Calculated properties

## InAl4Sb5 (R3m)
DFT-LDA results
cell volume (hexagonal axes): 882.1 Å³
number of formula units Z: 3

## antifluorite Li2Te (Fm-3m)
PBEsol+D3 results
unit cell volume (12 atoms): 262.0 Å³